Calculations on AgCu4La2Ge3 [P-4m2, no. 115] with r2SCAN meta-GGA yield an interband ε_2 at 3 eV of 12 and an interband ε_2 at 5 eV of 7.6.